DFT results

crystal; symmetry; case; functional; result
(H3O)2SiF6·2H2O; P21/c, no. 14; -; r2SCAN+rVV10; "hole mass (along c) 2.9 m_e; hole mass (along b) 7.5 m_e"
ordered Cd0.2Zn0.8Te0.8S0.2; Imm2, no. 44; F_S center; r2SCAN+rVV10 with HSE06 band edges; "zero phonon line (electron capture at charge 0) 1.09 eV; relaxation energy (electron capture at charge 0) 0.68 eV; mean phonon energy (electron capture at charge 0) 16 meV; lower bound on the Huang Rhys factor (electron capture at charge 0) 42.8; classical barrier to nonradiative capture (electron capture at charge 0) 0.06 eV"
Li2ZnSiSe4; I-4, no. 82; -; r2SCAN shifted to the HSE06 gap; "refractive index at 589 nm (across c) 2.36; refractive index at 589 nm (along c) 2.39"
Tutton salt Rb2Mn(SO4)2·6H2O (0 1 0) surface; -; terminated by O over H; r2SCAN+U; moment within spheres of topmost atoms (Mn) 4.28 μB